## PtCaGe (Pnma, no. 62)
GGA-PBEsol results
volume of the unit cell: 230.5 Å³
number of atoms in the cell: 12
volume per atom: 19.21 Å³

## GaIn₄As₄N (I4/m, no. 87)
GGA-PBEsol results
volume of the unit cell: 398.8 Å³
number of formula units Z: 2
volume per atom: 19.94 Å³

## Rh (P3̄1m, no. 162)
r²SCAN results
unit cell volume: 236.8 Å³
number of atoms in the cell: 16

## perovskite SnBaO₃
r²SCAN results
cell volume V (5 atoms): 70.73 Å³

## Sn₂NbTaZrHf (C2, no. 5)
GGA-PBEsol results
volume of the conventional unit cell: 246.0 Å³
number of atoms in the cell: 12

## CoPdPt2 (R3m)
r²SCAN results
unit cell volume (hexagonal axes): 171.7 Å³
number of formula units Z: 3

## HgAg₄ (Immm, no. 71)
r²SCAN results
unit cell volume (Z = 2): 181.4 Å³

## Al₂PAs (P4̄m2, no. 115)
PET-OMat-S (machine-learned potential) results
unit cell volume: 88.61 Å³
number of formula units Z: 1

## LiAg2 (P2/m)
r²SCAN results
unit-cell volume: 98.16 Å³
number of formula units Z: 2
volume per atom: 16.36 Å³

## P₄NH₃ (Cm, no. 8)
r²SCAN+D4 results
cell volume (Z = 2): 309.4 Å³
volume per atom: 19.34 Å³

## AuIrHf (Cmcm, no. 63)
HISS results
unit cell volume: 210.8 Å³
number of atoms in the cell: 12

## C12H18IN (P21)
r²SCAN+rVV10 results
unit-cell volume: 611.2 Å³
number of formula units Z: 2
volume per atom: 9.550 Å³

## Cd₄SeSPo₂ (C2, no. 5)
r²SCAN results
unit cell volume: 515.9 Å³
number of formula units Z: 2
volume per atom: 32.24 Å³

## In₂Pd₃ (P3̄m1, no. 164)
r²SCAN results
cell volume: 94.35 Å³
number of formula units Z: 1

## CaPbP (P-6m2)
MACE-MPA-0 (machine-learned potential) results
unit cell volume (3 atoms): 81.54 Å³
volume per atom: 27.18 Å³

## In4Hf9N6 (P-3m1)
r²SCAN results
cell volume (19 atoms): 295.3 Å³

## AlIn₂N₃ (Cm, no. 8)
r²SCAN results
unit cell volume: 329.5 Å³
number of formula units Z: 4

## perovskite CrYO₃
GGA-PBE results
remark: not the ground state
volume of the conventional unit cell (Z = 4): 223.2 Å³
volume per atom: 11.16 Å³

## Zr2ZnSi (Amm2)
r²SCAN results
unit cell volume (8 atoms): 147.1 Å³

## Al₄Ga₈AsPSb₁₀ (Cm, no. 8)
PET-OMAD-S (machine-learned potential) results
cell volume (48 atoms): 1320 Å³
volume per atom: 27.50 Å³

## CaLiCl₃ (Cmc2₁, no. 36)
rev-vdW-DF2 results
volume of the unit cell: 443.4 Å³
number of atoms in the cell: 20

## SnGe₂O₆ (C2, no. 5)
rigid-ion Morse (force field) results
cell volume (18 atoms): 328.6 Å³

## B₄Sb₃As (P4̄3m, no. 215)
GGA-PBEsol results
conventional cell volume (Z = 1): 137.0 Å³
volume per atom: 17.12 Å³

## alpha-B
AM05 results
cell volume V (hexagonal axes): 257.3 Å³
number of atoms in the cell: 36
volume per atom: 7.149 Å³

## Pb₂Mg₂Se₃Te (P1, no. 1)
GGA-PBEsol results
remark: doubtful: it relaxed to a cell whose proportions differ from the given one's by over 8%
unit-cell volume: 207.1 Å³
number of formula units Z: 1

## Ba₂RbP₅O₁₅ (Pc, no. 7)
revPBE results
unit cell volume: 768.7 Å³
number of atoms in the cell: 46

## Sc₄CaBaO₈ (F4̄3m, no. 216)
SevenNet-0 (machine-learned potential) results
unit-cell volume: 819.6 Å³
number of formula units Z: 4
volume per atom: 14.64 Å³

## Nb₂TaB₂ (P4/mbm, no. 127)
PET-OMAD-S (machine-learned potential) results
cell volume V: 124.6 Å³
number of atoms in the cell: 10
volume per atom: 12.46 Å³

## LaScAl2O6 (Imm2)
SevenNet-l3i5 (machine-learned potential) results
cell volume: 210.2 Å³
number of formula units Z: 2

## rock-salt RbH (Fm3̄m, no. 225)
r²SCAN+D3(BJ) results
unit cell volume: 207.9 Å³
number of formula units Z: 4

## GaIn₂N₃ (Imm2, no. 44)
GFN1-xTB (tight binding) results
volume of the unit cell: 187.7 Å³
number of formula units Z: 2

## NiPtCo₂Si₄ (Pm, no. 6)
PET-OMat-S (machine-learned potential) results
conventional cell volume (8 atoms): 102.2 Å³